Simulation summary

compound, space group, method, remark, result
Mg31SiTe24S8, Cmm2, HSEsol, -, unit cell volume (128 atoms) 3849 Å³
TaMo2, Fd-3m, PBEsol, -, unit cell volume (24 atoms) 399.1 Å³; volume per atom 16.63 Å³
Ga2Al4As3Sb3, P3m1, r2SCAN+D3(BJ), -, unit cell volume 308.8 Å³; number of formula units Z 1
Ta2Nb5Au, I4/mmm, r²SCAN, -, unit cell volume (Z = 2) 284.2 Å³; volume per atom 17.76 Å³
Mn2FePd3, Cmmm, SevenNet-0 (machine-learned potential), doubtful: it relaxed to a cell whose proportions differ from the given one's by over 8%, unit cell volume 158.2 Å³; number of formula units Z 2
C8H7IO2Ru, P-1, r2SCAN+rVV10, -, unit cell volume (Z = 2) 468.2 Å³
Co2PtTe6, P-31m, r²SCAN, -, unit cell volume 217.5 Å³; number of formula units Z 1
AlGe2TaO6, Fm-3m, PBEsol, -, unit cell volume 448.4 Å³; number of atoms in the cell 40; volume per atom 11.21 Å³
KYTe2, R-3m, PBEsol, -, "unit cell volume (hexagonal axes, Z = 3) 411.1 Å³"
RbTlF4, Pbcm, r²SCAN, -, unit cell volume (24 atoms) 435.4 Å³
MgCdZn3S5, R3m, MACE-MPA-0+D3(BJ) (machine-learned potential), -, unit cell volume (hexagonal axes) 633.9 Å³; number of formula units Z 3
delafossite CuAlO2, R-3m, r²SCAN, -, "unit cell volume (hexagonal axes, Z = 3) 118.8 Å³"
Cs2HgSe2, Pbam, r2SCAN+rVV10, -, unit cell volume 399.6 Å³; number of formula units Z 2
LaCoAl4, Pmma, r²SCAN, -, unit cell volume 217.1 Å³; number of atoms in the cell 12
LaAg10Al2, Fmmm, r²SCAN, -, unit cell volume 969.8 Å³; number of atoms in the cell 52
ScGa3O6, Cm, PBEsol, doubtful, unit cell volume (20 atoms) 210.9 Å³
BaZnOTe, P3m1, PET-MAD-S 1.6 (machine-learned potential), -, unit cell volume 101.4 Å³; number of formula units Z 1; volume per atom 25.34 Å³
Zr3TiTa4Si4, I4mm, r²SCAN, -, unit cell volume 426.3 Å³; number of formula units Z 2; volume per atom 17.76 Å³
Sr24Hf5ZrO36, P-3, r2SCAN0, -, unit cell volume (Z = 1) 1022 Å³; volume per atom 15.49 Å³
C13H9BrN2O2Se, P2_1/c, r2SCAN+D3(BJ)-ATM, -, unit cell volume (112 atoms) 1230 Å³
LiMgF3, Pm-3m, PBEsol, -, unit cell volume (5 atoms) 58.15 Å³
In3Au2Sb3P2, C2/m, PBEsol, -, unit cell volume (Z = 2) 454.3 Å³
Cs2LiAlH6, P-3m1, PBEsol, -, unit cell volume 155.1 Å³; number of atoms in the cell 10
LiAlSi2O6, C2/c, optB86b-vdW, -, unit cell volume (Z = 4) 395.2 Å³; volume per atom 9.880 Å³
ScMn2Ni3Sb3, Imm2, r²SCAN, -, unit cell volume 319.5 Å³; number of atoms in the cell 18; volume per atom 17.75 Å³
PtNi2Cu2Al5, P4mm, PBEsol, -, unit cell volume (Z = 1) 127.0 Å³; volume per atom 12.70 Å³
HfZrAg8, C2/m, HSE06, -, unit cell volume (20 atoms) 367.8 Å³
BaCuSF, P4/nmm, PBEsol, -, unit cell volume (Z = 2) 145.9 Å³; volume per atom 18.24 Å³
NaHoIn7, P4/mmm, r²SCAN, -, unit cell volume (Z = 1) 242.0 Å³
HfSi2C3, P3m1, r2SCAN+D3(BJ)-ATM, -, unit cell volume (12 atoms) 144.5 Å³
LiAlO2, P6_3/mmc, SevenNet-l3i5 (machine-learned potential), -, unit cell volume 79.61 Å³; number of formula units Z 2
Al2SbAs, P-4m2, PET-MAD-S 1.6 (machine-learned potential), -, unit cell volume 104.5 Å³; number of formula units Z 1